{"compound": "glassy B₀.₅₇Ca₀.₁₈Si₀.₁₆Al₀.₀₉O₁.₄₉", "method": "r²SCAN+rVV10", "remark": "a learned potential made the glass", "mass density ρm [g/cc]": 2.386, "Young's modulus [GPa]": 52.023, "average cation coordination number": 4.046, "average distance between bonded atoms [angstrom]": 1.777, "energy of formation [eV atom⁻¹]": -2.825}
{"compound": "Hf₄Rh₇Ge₆", "space_group": "Im3̄m", "method": "DFT (r2SCAN)", "ħω_p [eV]": 2.14, "√⟨v_F²⟩ [×10⁵ m/s]": 3.02, "ρ·λ [×10⁻¹⁶ Ω m²]": 34.6}
{"compound": "Cd₂PbS₂Te", "space_group": "I4̄m2", "system": "on the lattice of Cd2HgS2Te", "method": "DFT (r2SCAN)", "calculated band-gap energy [eV]": 1.1}
{"compound": "Co₂B", "space_group": "I4/mcm", "method": "DFT (PBEsol)", "resistivity ρa at T = 300 K [μΩ-cm]": 18, "electrical resistivity along the c axis at 300 K [μΩ-cm]": 11, "experimental value": "resistivity = 33 μΩ cm (298 K)"}
{"compound": "Pd₃Cu₂In₂", "space_group": "R3̄m", "method": "HSEsol", "atomic volume [A^3/atom]": 15}
{"compound": "WMo₂Ga₈", "space_group": "C2/m", "method": "DFT (r2SCAN)", "Ga 4p orbital occupancy per atom": 2.0, "DOS-weighted average of E − EF over occupied Ga 4p states [eV]": -4.36}
{"compound": "Y₂Cu₃Au", "space_group": "Imm2", "method": "DFT (r2SCAN)", "ħω_p [eV]": 4.03, "√⟨v_F²⟩ [×10⁵ m/s]": 4.96, "ρ·λ [×10⁻¹⁶ Ω m²]": 15.9, "minimum unscreened plasma frequency [eV]": 3.42, "ωp,max [eV]": 4.38, "ρλ product along the best axis [×10⁻¹⁶ Ω m²]": 14.2}
{"compound": "LiCuUS4", "space_group": "Imm2", "method": "DFT (r2SCAN)", "magnitude of ms(Cu) with SOC [μB]": 0.36, "magnitude of ms(U) with SOC [μB]": 1.11}
{"compound": "Ba₂Sr₂Pd", "space_group": "P4/mmm", "method": "DFT (r2SCAN)", "Ba 5d partial density of states at the Fermi level per eV per Ba atom": 0.80, "Sr 4d partial density of states at the Fermi level per eV per Sr atom": 0.69, "Pd 4d partial density of states at the Fermi level per eV per Pd atom": 0.040}
{"compound": "LaPt₂Ga₅", "space_group": "Immm", "method": "DFT (r2SCAN)", "La 5d partial density of states at the Fermi level per eV per La atom": 0.37, "La 4f partial density of states at the Fermi level per eV per La atom": 0.13, "Pt 5d partial density of states at the Fermi level per eV per Pt atom": 0.17, "Ga 4s partial density of states at the Fermi level per eV per Ga atom": 0.041, "Ga 4p partial density of states at the Fermi level per eV per Ga atom": 0.20}
{"compound": "O1-NiO₂", "system": "+1.6% uniaxial strain along [1-100]", "method": "SevenNet-0+D3(BJ) (machine-learned potential)", "lowest Γ-point phonon frequency excluding acoustic modes (imaginary reported as negative) [cm^-1]": 355.2}
{"compound": "Ca₃Ga₅(010) surface", "space_group": "Cmcm", "system": "terminated by 2 Ca over 2 Ga", "method": "DFT (r2SCAN)", "work function Φ [eV]": 2.9}
{"compound": "CaMnO₃", "space_group": "I4/mmm", "method": "r²SCAN+U", "main component Vzz of the EFG tensor at Mn [×10²¹ V/m²]": -0.50, "Mn quadrupolar asymmetry parameter ηQ": 0.32, "Mn quadrupolar coupling magnitude [MHz]": 4.03, "highest Mn NQR frequency [MHz]": 1.18}
{"compound": "InSbS₃", "space_group": "Pnma", "system": "substitutional Te on the Sb site (TeSb)", "method": "hybrid DFT (HSE06)", "remark": "further charges may be stable", "(1+/1−) level relative to the valence band maximum [eV]": 1.48, "(1+/1−) level's depth below the conduction band minimum [eV]": 0.67}
{"compound": "Cs₄HClBr₂", "space_group": "P2/m", "system": "substitutional Te on the Br site (TeBr) (site 2 of 2), 1 in 8", "method": "r²SCAN+D4", "net spin magnetic moment per cell [μB]": 1, "highest spin magnetic moment among all atomic sites [μB]": 0.770}
{"compound": "Mg₆Pt₂Sn", "space_group": "Immm", "method": "DFT (r2SCAN)", "width of the hyperbolic frequency range [eV]": 0.00, "average interband ε₂ between 800 and 2500 nm": 63}
{"compound": "AlVO₄", "space_group": "F4̄3m", "system": "substitutional Cd on the Al site (Cd_Al), 1 in 8", "method": "DFT (PBEsol)", "substitution energy E_sub [eV]": 7.0}
{"compound": "HgBeS₂", "space_group": "Cm", "method": "r²SCAN shifted to the HSE06 gap", "RI (589 nm, ⊥ bc plane)": 2.67, "refractive index along the b axis at 589 nm": 2.81, "refractive index nc at 589 nm": 2.87}
{"compound": "glassy indium gallium tin oxide (Ga/(In+Ga+Sn) = 0.37, Sn/(In+Ga+Sn) = 0.17)", "method": "r²SCAN+rVV10", "remark": "a learned potential made the glass", "average Born dynamical charge of gallium [e]": 2.97, "average Born dynamical charge of indium [e]": 3.28, "average Born dynamical charge of oxygen [e]": -2.08, "average Born dynamical charge of tin [e]": 4.00}
{"compound": "AgCu2SbTe4", "space_group": "I-42m", "method": "DFT (r2SCAN)", "lowest Γ-point phonon frequency excluding acoustic modes (imaginary reported as negative) [cm^-1]": 38.29}
{"compound": "TiGe₂(111) [Fddd]/MgO(100) [Fm3̄m] interface", "method": "r²SCAN+rVV10", "remark": "this method failed a lab check: work of separation", "ideal work of separation (W_sep) [J/m2]": 0.401}
{"compound": "Na₃LiP₂O₇", "space_group": "C222₁", "method": "DFT (r2SCAN)", "closest P–O contact distance [angstrom]": 1.52, "closest Li–O contact distance [angstrom]": 1.94, "closest Na–O contact distance [angstrom]": 2.34}
{"compound": "Ba₂ZrS₂Te₂", "space_group": "I4/mmm", "method": "DFT (r2SCAN)", "formation energy [eV atom⁻¹]": -2.0}
{"compound": "monoclinic ZrO₂", "method": "DFT (r2SCAN)", "ΔE_hull [meV per atom]": 0.0, "cohesive energy (E_coh) [eV atom⁻¹]": 7.53, "mass per unit volume [g/cc]": 5.78, "experimental value": "cohesive energy = 7.59 eV per atom (atomization enthalpy at 298 K, from measured heats, thermochemical cycle), density = 5.82 g/cm³ (baddeleyite, measured specific gravity, natural mineral)"}